crystal  space group  functional  remark  result
triclinic Ag15GaAl16Te8S24  P1  r2SCANh  -  net magnetic moment 0.00 μB per formula unit
γ-TiAl  P4/mmm  DFT-r2SCAN  the magnetic order is undecided  total magnetic moment 0.00 μB per formula unit
A15 Nb3Ge  Pm-3n  vdW-DF2  -  magnetic moment per formula unit 0.00 μB
Mn2CuAl  Pmmm  RPBE  another spin order may be lower  total magnetic moment 5.64 μB/formula unit